Ti3NbCN3 [P4mm]; DFT (PBEsol); volume of the unit cell (8 atoms) 78.17 Å³
InSb [P6_3/mmc, no. 194]; DFT (LDA); volume of the unit cell (Z = 2) 107.0 Å³; volume per atom 26.75 Å³
AgH2OCl [Pmma, no. 51]; DFT (PBEsol); unit cell volume (10 atoms) 132.4 Å³
K2NaInP2 [Ibam, no. 72]; hybrid DFT (HSE06); volume of the unit cell 659.3 Å³; number of atoms in the cell 24; volume per atom 27.47 Å³
ordered Na0.5Li0.5BaH3 [P4/mmm, no. 123]; DFT (r2SCAN); unit cell volume (10 atoms) 139.5 Å³
VCr4Mo2 [R-3m, no. 166]; MACE-MPA-0 (machine-learned potential); conventional cell volume (hexagonal axes) 278.3 Å³; number of formula units Z 3; volume per atom 13.25 Å³
Ba5Bi3O11 [Amm2, no. 38]; DFT (r2SCAN); volume of the conventional unit cell (38 atoms) 701.9 Å³
Sc2Cu2GeSn [P3m1]; PET-OMAD-S (machine-learned potential); volume of the conventional unit cell (6 atoms) 103.1 Å³
SrPbHgO2ICl [Cm, no. 8]; DFT (PBEsol); unit cell volume 333.9 Å³; number of formula units Z 2
TlInS [C2/m, no. 12]; DFT (PBEsol); cell volume (12 atoms) 321.1 Å³
Na2Sr5Cl12 [C2/m, no. 12]; r2SCAN+rVV10; volume of the conventional unit cell 1069 Å³; number of formula units Z 2; volume per atom 28.13 Å³
(Cl3)(AsF6) [P2/c, no. 13]; r2SCAN+rVV10; cell volume (20 atoms) 326.0 Å³; volume per atom 16.30 Å³